Simulation summary

Calculations on BaF<sub>5</sub>Pd (10-2) (C2/c, monoclinic) (2 F termination above BaPdF) with r2SCAN meta-GGA yield a filled surface states above valence top of 0.26 eV, an empty surface states below conduction bottom of 0.35 eV and a tensile surface stress averaged over directions of 0.5 N/m.
With r2SCAN+SOC, we obtain for Be<sub>5</sub>Pt (F-43m, cubic) (remark: The undoped crystal's own electrons and holes change the coefficient by 10 μV/K or more up to 10¹⁹ per cm³ at 300 K, up to 10²⁰ at 600 K and up to 10²⁰ at 900 K, and the second set's often at heavier doping and lower temperature too. Those values hang on the gap, and on giving electrons and holes the same relaxation time. HSE06 gives these bands a gap of 0.31 eV) a undoped Seebeck coefficient (300 K) of 75 μV/K, a undoped Seebeck coefficient (600 K) of 95 μV/K and a undoped Seebeck coefficient (900 K) of 79 μV/K.
Calculations on LaP<sub>5</sub>Y<sub>4</sub> (Immm, orthorhombic) with r2SCAN meta-GGA yield a volume of 24.0 Å³ per atom.
With r2SCAN meta-GGA, we obtain for Al<sub>3</sub>Mg<sub>2</sub>S<sub>8</sub>Ti (R-3m, rhombohedral) (at T = 600 K) a median free path (heat carriers) of 25 nm, a median speed (heat carriers) of 3.7 km/s and a median lifetime (heat carriers) of 5.5 ps.
With r2SCAN meta-GGA, we obtain for Ca2AuAs2 (C2/m) a wavelength (dip in reflectance) of 560 nm and a reflectance (dip in reflectance) of 37 %.
With r2SCAN meta-GGA, we obtain for Mn<sub>2</sub>Pd<sub>5</sub>Sb (Pbam, orthorhombic) an energy of formation of -0.48 eV per atom.
With r2SCAN meta-GGA, we obtain for the (31-40) surface of Ba3InCl3F6 (P63/m) (ending in 2 Cl over BaCl (out of BaClF6), 2 F (out of BaClF6), Ba, Ba, In, 2 Cl, BaClF4 (out of BaClF6), 6 F (out of BaClF6) and Ba, from the bulk band edges) a surface electron affinity of 2.08 eV.
Calculations on B<sub>2</sub>CdFKO<sub>6</sub>Zn<sub>2</sub> (P-31c, trigonal) (at T = 300 K) with r2SCAN meta-GGA yield a lattice thermal conductivity of 1.7 W/(m K), a lattice thermal conductivity in 100 nm grains of 1.5 W/(m K), a lattice thermal diffusivity of 0.73 mm²/s and an isochoric heat capacity of 2.32 MJ/(m³ K).
With r2SCAN meta-GGA, we obtain for CaLa<sub>2</sub>Ni<sub>2</sub> (P4/mbm, tetragonal) a calculated band gap of 0.00 eV.
Calculations on holes in Cu<sub>2</sub>Ga<sub>2</sub>SeTe<sub>3</sub> (C2, monoclinic) with r2SCAN+SOC (remark: The undoped crystal's own electrons and holes change the coefficient by 10 μV/K or more up to 10¹⁹ per cm³ at 900 K, and the second set's often at heavier doping and lower temperature too. Those values hang on the gap, and on giving electrons and holes the same relaxation time. r2SCAN usually makes a gap too narrow. HSE06 gives these bands a gap of 1.19 eV) yield a highest power factor over relaxation time (with a coefficient of at least 100 microvolt per K, 300 K) of 5.4 ×10¹⁰ W/(m K² s) and a highest power factor over relaxation time (with a coefficient of at least 100 microvolt per K, 600 K) of 20 ×10¹⁰ W/(m K² s).
With r2SCAN meta-GGA, we obtain for K<sub>3</sub>Mg<sub>4</sub>Ga<sub>4</sub>(NO)F<sub>24</sub>·H<sub>2</sub>O (101) (P1, triclinic) (remark: perhaps lowered by a distortion) a surface energy of 0.77 J/m².
Calculations on Co<sub>2</sub>CrRh (I-4m2, tetragonal) with r2SCAN meta-GGA yield an absorption of a small sphere in water (400 to 700 nm) of 9.5 μm²/μm³ and an absorption of a small sphere in water (700 to 1350 nm) of 3.4 μm²/μm³.
With r2SCAN+rVV10, we obtain for C10H8FeN4O2 (P-1) an energy of formation of -0.04 eV per atom.
Calculations on Nb substituting for Ta in ScTaFe4 (F-43m) (1 in 4) with r2SCAN meta-GGA yield a substitution energy of 0.11 eV.
Calculations on Tl3La3US8 (R-3m) with r2SCAN+rVV10 yield a mean Bader basin volume (Tl) of 32.2 Å³, a mean Bader basin volume (La) of 21.5 Å³, a mean Bader basin volume (U) of 19.8 Å³ and a mean Bader basin volume (S) of 32.4 Å³.
Calculations on KInSe2 (R-3m) (on the lattice of AgInSe2) with DFT (PBEsol) yield an elastic constant C33 of 102.8 GPa, an elastic constant C44 of 57.50 GPa, a Poisson's ratio (Hill average) of 0.358, a longitudinal speed of sound in a polycrystal of 4.819 km/s, a transverse speed of sound in a polycrystal of 2.265 km/s and an elastic Debye temperature of 272.3 K.
Calculations on AlCuNiSc (F-43m, cubic) with r2SCAN meta-GGA yield an interband ε2 (3 eV) of 8.4 and an interband ε2 (5 eV) of 9.9.
With r2SCAN meta-GGA, we obtain for Ag<sub>3</sub>In<sub>2</sub>La (Cmmm, orthorhombic) a states at the Fermi level per eV per atom of its element (La 5d) of 0.82, a states at the Fermi level per eV per atom of its element (La 4f) of 0.11, a states at the Fermi level per eV per atom of its element (Ag 4d) of 0.045, a states at the Fermi level per eV per atom of its element (In 5s) of 0.044 and a states at the Fermi level per eV per atom of its element (In 5p) of 0.43.
Calculations on CoMn2V3(PO4)6 (P1) with r2SCAN+U yield an electron mass (at 17° from c) of 4.5 m_e and an electron mass (at 17° from [1−10]) of 6.0 m_e.
Calculations on Ag<sub>2</sub>InLa<sub>3</sub> (P-3m1, trigonal) with r2SCAN meta-GGA yield a field gradient Vzz (In) of -1.88 ×10²¹ V/m², a field gradient's asymmetry (In) of 0.00, a quadrupole coupling size (In) of 35.1 MHz and a highest NQR line (In) of 5.86 MHz.
Calculations on CaAl2B2O7 (R32) with DFT (PBEsol) (remark: doubtful) yield a hole mass (harmonic mean over directions) of 4.295 m_e.
With DFT (PBEsol), we obtain for the neutral Ni vacancy (site 3 of 3) in CrNi<sub>5</sub>Rh<sub>2</sub> (Pbam, orthorhombic) (32 atoms per supercell) (remark: doubtful: the cells may be in different spin or electronic states, so their differences needn't come from the stated change) a net spin moment of the cell of 0.756 μB.
With r2SCAN+rVV10, we obtain for C<sub>13</sub>H<sub>19</sub>BO<sub>3</sub> (P-1, triclinic) an electron mass (at 6° from a) of 4.6 m_e, an electron mass (at 14° from [01−1]) of 16 m_e and an electron mass (at 23° from the normal to the ac plane) of 31 m_e.
With r2SCAN meta-GGA, we obtain for ZrRu2 (Fd-3m) a largest spin moment within a sphere of 0.28 μB.
With r2SCAN meta-GGA, we obtain for AgHg2PdF8 (P2/m) a volume of 15.3 Å³ per atom.
With r2SCAN meta-GGA, we obtain for B<sub>2</sub>BeIr<sub>5</sub>Mg<sub>2</sub> (P4/mbm, tetragonal) a quadrupole coupling size (Be) of 0.159 MHz, a highest NQR line (Be) of 0.079 MHz, a field gradient Vzz (B) of 0.33 ×10²¹ V/m², a quadrupole coupling size (B) of 0.328 MHz and a highest NQR line (B) of 0.165 MHz.
With r2SCAN meta-GGA, we obtain for Ag<sub>2</sub>CaF<sub>8</sub> (C2/c, monoclinic) a mean Bader basin volume (Ag) of 14.6 Å³, a mean Bader basin volume (Ca) of 11.7 Å³ and a mean Bader basin volume (F) of 15.6 Å³.
Calculations on BPd<sub>3</sub> (Pnma, orthorhombic) with r2SCAN meta-GGA yield a mean interband ε2 from 800 to 2500 nm of 44.
With r2SCAN meta-GGA, we obtain for spinel MgO<sub>4</sub>Rh<sub>2</sub> (at T = 300 K) a cubic forces at classical thermal displacements percent of harmonic of 14, a four phonon percent of heat carrying phonons scattering of 3 and a tunnelling percent of conductivity of 1.
With r2SCAN+rVV10, we obtain for LaY2As2 (P4/mbm) a net moment of 0.00 μB per atom.
With r2SCAN meta-GGA, we obtain for CsIrO<sub>6</sub>Pu (C2/m, monoclinic) a states at Fermi level with spin-orbit coupling of 0.13 per eV per atom.
With r2SCAN+SOC, we obtain for Cr<sub>2</sub>FeMnN (P4/mmm, tetragonal) a magnetic anisotropy constant of 1.18 MJ/m³, a magnetic anisotropy energy of 0.11 meV per magnetic atom and a spin magnetisation of 0.17 T.